Computed values

ZnGe4O9 [C2] was studied in HISS, where its softest optical mode frequency at q = 0 (negative if unstable) equals -95.15 cm^-1.